Ag3NbSe2S2 in Cmm2 by r2SCAN and r2SCAN+rVV10 -> maximum Pockels coefficient r_max 0.76 pm/V, largest EO figure of merit n³r 8.85 pm/V, maximum n³r/ε with ε along the applied field 1.61 pm/V
BaSrTeSe in R3m by r2SCAN and r2SCAN+rVV10 -> maximum Pockels coefficient r_max 0.44 pm/V, largest EO figure of merit n³r 5.16 pm/V, maximum n³r/ε with ε along the applied field 0.47 pm/V
Y3NbO7 in C2221 by r2SCAN -> maximum Pockels coefficient r_max 1.14 pm/V, largest EO figure of merit n³r 10.7 pm/V, maximum n³r/ε with ε along the applied field 0.33 pm/V
Mg2InNbN4 in Pmn21 by r2SCAN -> maximum Pockels coefficient r_max 1.33 pm/V, largest EO figure of merit n³r 18.3 pm/V, maximum n³r/ε with ε along the applied field 1.63 pm/V
GeI2 in P63mc by r2SCAN and r2SCAN+rVV10 -> maximum Pockels coefficient r_max 1.34 pm/V, largest EO figure of merit n³r 22.4 pm/V, maximum n³r/ε with ε along the applied field 1.76 pm/V
ordered W0.75Mo0.25Se1.5S0.5 in P3m1 by r2SCAN and r2SCAN+rVV10 -> maximum Pockels coefficient r_max 0.24 pm/V, largest EO figure of merit n³r 13.2 pm/V, maximum n³r/ε with ε along the applied field 0.92 pm/V
kesterite Ag2ZnGeS4 by r2SCAN -> maximum Pockels coefficient r_max 3.82 pm/V, largest EO figure of merit n³r 63.0 pm/V, maximum n³r/ε with ε along the applied field 6.84 pm/V
Mg4P6ON12 in I-43m by r2SCAN -> maximum Pockels coefficient r_max 1.40 pm/V, largest EO figure of merit n³r 9.71 pm/V, maximum n³r/ε with ε along the applied field 1.30 pm/V, RI 1.907
Ba2MgBi2 in Cmc21 by r2SCAN and r2SCAN+rVV10 -> maximum Pockels coefficient r_max 1.61 pm/V, largest EO figure of merit n³r 49.1 pm/V, maximum n³r/ε with ε along the applied field 3.06 pm/V
ZnBeTe2 in Pmc21 by r2SCAN and r2SCAN+rVV10 -> maximum Pockels coefficient r_max 2.22 pm/V, largest EO figure of merit n³r 44.9 pm/V, maximum n³r/ε with ε along the applied field 4.76 pm/V
TiRhSn in Cm by r2SCAN -> maximum Pockels coefficient r_max 2.60 pm/V, largest EO figure of merit n³r 316 pm/V, maximum n³r/ε with ε along the applied field 8.41 pm/V
RbSc(SeO3)2 in P63mc by r2SCAN -> maximum Pockels coefficient r_max 1.01 pm/V, largest EO figure of merit n³r 5.13 pm/V, maximum n³r/ε with ε along the applied field 0.73 pm/V
Ca2CdAs2 in Cmc21 by r2SCAN and r2SCAN+rVV10 -> maximum Pockels coefficient r_max 2.97 pm/V, largest EO figure of merit n³r 79.4 pm/V, maximum n³r/ε with ε along the applied field 4.44 pm/V
CuGa5S8 in C2 by r2SCAN -> maximum Pockels coefficient r_max 2.81 pm/V, largest EO figure of merit n³r 43.1 pm/V, maximum n³r/ε with ε along the applied field 4.63 pm/V
ordered SnSe0.5S1.5 in Cm by r2SCAN and r2SCAN+rVV10 -> maximum Pockels coefficient r_max 0.84 pm/V, largest EO figure of merit n³r 17.8 pm/V, maximum n³r/ε with ε along the applied field 1.47 pm/V
In3AsP2 in Cc by r2SCAN and r2SCAN+rVV10 -> maximum Pockels coefficient r_max 3.15 pm/V, largest EO figure of merit n³r 107 pm/V, maximum n³r/ε with ε along the applied field 7.97 pm/V